DFT results

Formula & Symmetry & Case & Functional & Remark & Result \\
\hline
Sr2AuRhO6 & #12 & - & DFT-r2SCAN & - & Pugh's ratio B/G 3.59; speed of sound (longitudinal) 4.82 km/s; transverse speed of sound 2.17 km/s; average elastic wave velocity vm 2.45 km/s; Debye temp. 304 K; theoretical minimum κL 0.89 W m-1 K-1 \\
Ba2N2Te & C2/m & - & DFT-r2SCAN & - & calculated E_gap 0.00 eV \\
K6MnS4 & #186 & - & r2SCAN+rVV10 & - & mh* (ab plane) 26 m0; hole effective mass along the c axis 4.1 m0 \\
Fe3Pd2Pt & Cmmm & - & DFT-r2SCAN & - & net magnetization 1.77 μ_B/atom \\
Na4LiCuF8 & #65 & - & DFT-r2SCAN & - & net magnetization 0.00 μ_B/atom \\
orthorhombic molybdenum nickel boride (112) & - & top layer B, then Mo & DFT-r2SCAN & - & E_surf 3.09 J/m^2 \\
Cs2HfO3 & #63 & - & DFT-HSE06 & - & calculated direct band gap 5.45 eV \\
Sr2CuF6 & #64 & - & DFT-r2SCAN & - & largest local magnetic moment (spin contribution) 0.748 μ_B \\
Hf(HPO3)2 & #147 & - & r2SCAN+rVV10 & - & O quadrupolar coupling constant CQ (absolute value) 5.48 MHz; highest O NQR frequency 1.64 MHz \\
WTi2SnS8 & #12 & neutral antisite tin on the titanium sublattice (Sn_Ti), simulation box of 36 atoms & r2SCAN+SOC & - & D(E) averaged from about 0.4 eV below to about 0.4 eV above EF 0.319 states/eV per atom \\
TaCrZn & #166 & - & DFT-r2SCAN & - & total ms (with SOC) 0.43 μB per formula unit \\
Pna21 CdP2(100) on I-4 Cu2ZnSnS4(100) & - & - & r2SCAN+rVV10 with HSE06 band edges & - & VBO (CdP2 − Cu2ZnSnS4) -0.0813 eV; CBO (CdP2 − Cu2ZnSnS4) 0.706 eV \\
ZnMnS2 & #156 & - & r2SCAN and HSE06 & - & highest thickness-shear piezoelectric coupling K² 1.1 %; maximum clamped-film piezoelectric constant e31,f 0.22 C m⁻²; energy harvesting figure of merit in the optimum orientation 0.67 GPa \\
Cm2CBr2 & P-3m1 & - & r2SCAN+rVV10 & - & calculated band gap of the insulating spin channel 1.49 eV \\
baria & - & (10-10)-oriented film, approximately 8 Å thick, with Sr on the outermost Ba sites & DFT-PBEsol & - & electron affinity χ 1.58 eV \\
SrYAgSe2S & #63 & - & r2SCAN+SOC & - & σ/τ at zero doping and T = 900 K 7.3e-05 ×10¹⁸ per Ω m s \\
IrAsSe & #198 & - & DFT-r2SCAN & - & total (electronic + ionic) dielectric constant 18.6 \\
FrLi2I3 & P-4m2 & - & r2SCAN+rVV10 & - & me* (DOS) 0.32 m0; effective density of states for electrons at room temperature 4.6e+18 cm⁻³; ΔE to next CB 0.19 eV; hole effective mass 3.9 m0; hole DOS effective mass 8.5 m0; effective density of states for holes at room temperature 6.2e+20 cm⁻³ \\
ZrTaSi & P-62m & - & DFT-HSE06 & doubtful: it includes the strain energy of another functional's geometry & formation energy -0.74 eV per atom \\
calcium selenate & #64 & neutral missing selenium atom (v_Se), under selenium-rich conditions & DFT-r2SCAN & - & ΔEf 6.47 eV \\
M'-LuTaO4 & P2/c & +0.75% biaxial strain in the (010) plane & DFT-HSE06 & - & E_onset (α = 10 μm⁻¹) 6.136 eV; R(589 nm) 12.44 %; real part of the complex refractive index at 589 nm 2.090; extinction coefficient k at 589 nm 0.000; real part of the complex refractive index at 193 nm 3.024; extinction coefficient k at 193 nm 0.454 \\
KTl2LaCl6 & #14 & - & r2SCAN+rVV10 & - & mean atomic volume 31.8 Å³/atom \\
HfZrFeCo & F-43m & - & DFT-r2SCAN & - & ε′(633 nm) 12; imaginary part of the dielectric constant at a wavelength of 633 nm 22 \\
MoRu4Co3 & Cmm2 & at 4.5 GPa & DFT-PBEsol & - & mean atomic volume 12.2 Å³/atom \\
Zr6PdAu5 & C2/m & - & DFT-r2SCAN & - & N(EF) including spin-orbit coupling 0.67 per eV per atom \\
SrLaAu2 & #123 & - & DFT-r2SCAN & - & N_4d(EF) of Sr in states/(eV·Sr atom) 0.62; N_5d(EF) of La in states/(eV·La atom) 1.22; N_4f(EF) of La in states/(eV·La atom) 0.16; N_5d(EF) of Au in states/(eV·Au atom) 0.090 \\
MgIr2In2 & #71 & - & DFT-r2SCAN & - & imaginary part of the dielectric constant due to interband transitions at 0.5 eV 19; imaginary part of the dielectric constant due to interband transitions at 0.75 eV 27; imaginary part of the dielectric constant due to interband transitions at 1 eV 33; imaginary part of the dielectric constant due to interband transitions at 1.25 eV 21; imaginary part of the dielectric constant due to interband transitions at 1.5 eV 20; imaginary part of the dielectric constant due to interband transitions at 2 eV 16 \\
Ca3Ni4Ga2 & C2/m & - & DFT-r2SCAN & - & elastic constant C44 41.6 GPa; elastic constant C55 20.2 GPa; elastic constant C66 24.6 GPa; elastic constant C15 -5.4 GPa; elastic constant C25 6.0 GPa; elastic constant C35 7.8 GPa \\
Ca3SbAs & #64 & - & r2SCAN+rVV10 & - & shortest Ca–As bond length 2.91 angstrom; shortest Ca–Sb bond length 3.23 angstrom \\
RbGeH2 & #5 & - & DFT-PBEsol & - & lowest Γ-point phonon frequency excluding acoustic modes (imaginary reported as negative) 54.19 cm^-1; mean electronic dielectric constant ε∞ 3.686; mean long-wavelength refractive index 1.920 \\
CoTa2O7 & #12 & - & HSE06+D3 & the magnetic order is undecided & net magnetization 0.00 μ_B/atom \\
LiAm3TaO6 & #167 & - & DFT-r2SCAN & - & mean atomic volume 13.7 Å³/atom \\